Computed values

monoclinic Ag2Te; r2SCAN+rVV10; unit cell volume (Z = 4): 271.0 Å³
Br2Cs2I2Pt (space group Pmm2, no. 25); DFT-PBEsol; unit-cell volume: 310.8 Å³; number of atoms in the cell: 7
BrF4P (space group P4/nmm, no. 129); PET-MAD-S 1.6 (machine-learned potential); volume of the conventional unit cell: 218.9 Å³; number of formula units Z: 2; volume per atom: 18.24 Å³
Ge2Y (space group Cmmm, no. 65); DFT-PBEsol; cell volume (Z = 8): 494.6 Å³; volume per atom: 20.61 Å³
CoPdRu (space group P3m1, no. 156); PET-OMat-S (machine-learned potential); unit cell volume: 80.99 Å³; number of formula units Z: 2
PtGe2 (space group Fm-3m); optB88-vdW; conventional cell volume: 232.6 Å³; number of formula units Z: 4; volume per atom: 19.39 Å³
OZn (space group R3m, no. 160); N12; unit cell volume (hexagonal axes): 212.4 Å³; number of formula units Z: 9; volume per atom: 11.80 Å³
ClH2P (space group Pnma, no. 62); r2SCAN+rVV10; cell volume V (16 atoms): 264.8 Å³
MnP4Ru (space group P2/m, no. 10); DFT-r2SCAN; unit-cell volume (Z = 1): 83.88 Å³
W2Si (space group P-31m); DFT (LDA); conventional cell volume: 154.1 Å³; number of formula units Z: 3; volume per atom: 17.13 Å³
Se2Sn (space group I-42d, no. 122); SevenNet-0 (machine-learned potential) (remark: doubtful: it relaxed to a cell whose proportions differ from the given one's by over 8%); volume of the conventional unit cell: 399.0 Å³; number of atoms in the cell: 12
CdSSeZn (space group P3m1, no. 156); Stillinger-Weber (force field); cell volume: 95.29 Å³; number of formula units Z: 1; volume per atom: 23.82 Å³
Cs3Ge3Lu2O16TaTe (space group Cm, no. 8); r2SCANh; conventional cell volume: 1109 Å³; number of formula units Z: 2
Br4Cl2CoCs2 (space group Immm, no. 71); r2SCAN+U+rVV10; unit cell volume (18 atoms): 547.4 Å³
Ba2F7Y (space group P2_1/c, no. 14); DFT-r2SCAN; unit cell volume (40 atoms): 663.2 Å³
Ag2Cu2In (space group Cm, no. 8); SG4; conventional cell volume (10 atoms): 154.0 Å³
bulk Janus 3R-MoSSe; vdW-DF2; cell volume V (hexagonal axes): 196.9 Å³; number of atoms in the cell: 9; volume per atom: 21.88 Å³
CdCu2PbS4 (space group I-42m, no. 121); PET-MAD-S 1.6 (machine-learned potential); cell volume V (16 atoms): 352.8 Å³
Pb6S5Te (space group C2/m, no. 12); DFT-r2SCAN; cell volume V (Z = 2): 672.4 Å³
NaBS2 (space group R3m); vdW-DF; cell volume (hexagonal axes): 229.2 Å³; number of formula units Z: 3
C3ClN (space group P21/m); rVV10; volume of the conventional unit cell (10 atoms): 171.1 Å³
CuP2Y (space group Fmm2, no. 42); DFT-r2SCAN; volume of the conventional unit cell: 544.3 Å³; number of atoms in the cell: 32; volume per atom: 17.01 Å³
BeO6Ta2 (space group P4_2/mnm, no. 136); DFT-r2SCAN; volume of the conventional unit cell (Z = 2): 186.8 Å³
Ga2Se2Te (space group I4_1md, no. 109); SG4; unit-cell volume: 558.8 Å³; number of formula units Z: 4
Au2Mn2P (space group Cccm, no. 66); DFT-PBE; unit cell volume: 331.4 Å³; number of atoms in the cell: 20
Co3Zn (space group R-3m, no. 166); DFT-PBEsol; volume of the unit cell (hexagonal axes): 131.5 Å³; number of formula units Z: 3
As3N4U4 (space group Amm2, no. 38); DFT-r2SCAN; unit cell volume: 385.0 Å³; number of atoms in the cell: 22; volume per atom: 17.50 Å³
AgCo2 (space group I4/mmm, no. 139); PET-OMat-S (machine-learned potential); volume of the unit cell: 79.57 Å³; number of atoms in the cell: 6
haydeeite (Cl2Cu3H6MgO6); HSE06+D3; unit-cell volume: 188.8 Å³; number of atoms in the cell: 18
Sr2CrPuO6 (space group P-1); r2SCAN+U; unit cell volume: 133.3 Å³; number of formula units Z: 1
HgS5TeZn5 (space group P3m1, no. 156); MACE-MPA-0 (machine-learned potential); cell volume (12 atoms): 267.2 Å³; volume per atom: 22.27 Å³
InNbO4 (space group Cmmm, no. 65); DFT-PBE; unit-cell volume (Z = 2): 152.9 Å³